With HSE06 + spin-orbit coupling, we obtain for Si0.9375Sn0.0625/Si0.78125Ge0.21875 on Si0.75Ge0.25(110) a CBO (second layer − the first layer) of 0.100 eV, a VBO (first layer − the second layer) of 0.018 eV, a computed band gap Eg of the first layer of 0.932 eV and a computed band gap Eg of the second layer of 1.049 eV.
Calculations on the PbHfO3/CaZrO3 heterojunction, strained to CaZrO3 (001) with a dielectric-dependent hybrid + spin-orbit coupling (remark: this method failed a lab check: barrier for electrons) yield a CBO (second layer − the first layer) of 1.973 eV.
Calculations on GaSb/Al0.5Ga0.5Sb on GaSb(001) with HSE06 + spin-orbit coupling yield a CBO (second layer − the first layer) of 0.371 eV, a VBO (first layer − the second layer) of 0.224 eV, a computed band gap Eg of the first layer of 0.589 eV and a computed band gap Eg of the second layer of 1.184 eV.
Calculations on the InAsP (P fraction 0.5625)/In0.6875Ga0.3125As0.5P0.5 heterojunction, strained to InP (001) with HSE06 + spin-orbit coupling yield a CBO (second layer − the first layer) of 0.038 eV, a VBO (first layer − the second layer) of 0.011 eV, a computed band gap Eg of the first layer of 0.896 eV and a computed band gap Eg of the second layer of 0.945 eV.
With HSE06 + spin-orbit coupling, we obtain for InAs0.9375P0.0625/In0.375Al0.625As on InAs0.5P0.5(001) a CBO (second layer − the first layer) of 0.787 eV, a VBO (first layer − the second layer) of 0.237 eV, a computed band gap Eg of the first layer of 0.375 eV and a computed band gap Eg of the second layer of 1.40 eV.
With HSE06 + spin-orbit coupling, we obtain for the MgSe/HgZnSe (Hg fraction 0.375) heterojunction, strained to InP (001) a CBO (second layer − the first layer) of -1.332 eV, a VBO (first layer − the second layer) of -1.097 eV, a computed band gap Eg of the first layer of 3.524 eV and a computed band gap Eg of the second layer of 1.094 eV.
Calculations on Al0.9375Ga0.0625As0.5625P0.4375/Ge on Ge(110) with HSE06 + spin-orbit coupling (remark: this method failed a lab check: barrier for electrons) yield a CBO (second layer − the first layer) of 0.088 eV.
Calculations on the InAlSb (In fraction 0.8125)/InAs0.125P0.125Sb0.75 heterojunction, strained to In0.8125Al0.1875Sb (001) with HSE06 + spin-orbit coupling (remark: a layer has next to no gap) yield a CBO (second layer − the first layer) of -0.463 eV, a VBO (first layer − the second layer) of -0.015 eV, a computed band gap Eg of the first layer of 0.423 eV and a computed band gap Eg of the second layer of -0.055 eV.